We ran HSE06 with spin–orbit coupling on positive charge carriers (holes) in ordered Sb2Se1.5S1.5 (space group Pmc2_1) and found that its maximum S²σ/τ at 300 K is 10 ×10¹⁰ W/(m K² s), its maximum S²σ/τ at 600 K is 20 ×10¹⁰ W/(m K² s) and its maximum S²σ/τ at 900 K is 29 ×10¹⁰ W/(m K² s).